DFT results

Y2Pd2Al (space group Immm) by r2SCAN meta-GGA → Y 4d orbital occupancy per atom 1.9, occupied Y 4d band center relative to the Fermi level -2.31 eV, Pd 4d orbital occupancy per atom 9.3, occupied Pd 4d band center relative to the Fermi level -3.69 eV, Al 3p orbital occupancy per atom 2.5, occupied Al 3p band center relative to the Fermi level -2.39 eV
ScZr2Cu (space group I4/mmm) by r2SCAN meta-GGA → Sc 3d orbital occupancy per atom 1.8, occupied Sc 3d band center relative to the Fermi level -1.44 eV, Zr 4d orbital occupancy per atom 3.2, occupied Zr 4d band center relative to the Fermi level -1.25 eV, Cu 3d orbital occupancy per atom 9.7, occupied Cu 3d band center relative to the Fermi level -3.30 eV
LaNi5P2 (space group Immm) by r2SCAN meta-GGA → P 3p orbital occupancy per atom 3.8, occupied P 3p band center relative to the Fermi level -5.25 eV
PrTe2Se (space group Cmcm) by r2SCAN+rVV10 → Pr 5d orbital occupancy per atom 1.9, Te 5s orbital occupancy per atom 1.9, occupied Te 5s band center relative to the Fermi level -11.44 eV, Te 5p orbital occupancy per atom 4.1, occupied Te 5p band center relative to the Fermi level -3.16 eV, Se 4p orbital occupancy per atom 4.7
Ni6PdO8 (space group Fm-3m) by r2SCAN+U → Ni 3d orbital occupancy per atom 8.2, band center ε_3d − E_VBM of occupied Ni states -2.64 eV, Pd 4d orbital occupancy per atom 7.9, band center ε_4d − E_VBM of occupied Pd states -3.73 eV, O 2p orbital occupancy per atom 5.1, band center ε_2p − E_VBM of occupied O states -3.19 eV
ZrGeSi (space group Cmcm) by r2SCAN meta-GGA → Zr 4d orbital occupancy per atom 3.3, occupied Zr 4d band center relative to the Fermi level -2.94 eV, Ge 4s orbital occupancy per atom 1.4, occupied Ge 4s band center relative to the Fermi level -8.94 eV, Ge 4p orbital occupancy per atom 2.7, occupied Ge 4p band center relative to the Fermi level -3.85 eV
K2Na2Eu4Nb2O13 (space group C2/c) by r2SCAN meta-GGA → K 3p orbital occupancy per atom 6.0, band center ε_3p − E_VBM of occupied K states -13.14 eV, Eu 5d orbital occupancy per atom 1.2, band center ε_5d − E_VBM of occupied Eu states -2.85 eV, Eu 4f orbital occupancy per atom 6.2, band center ε_4f − E_VBM of occupied Eu states -0.96 eV
Sc4NiAu3 (space group P4/mmm) by r2SCAN meta-GGA → Sc 3d orbital occupancy per atom 1.9, occupied Sc 3d band center relative to the Fermi level -2.34 eV, Ni 3d orbital occupancy per atom 8.9, occupied Ni 3d band center relative to the Fermi level -1.98 eV, Au 5d orbital occupancy per atom 9.6, occupied Au 5d band center relative to the Fermi level -5.26 eV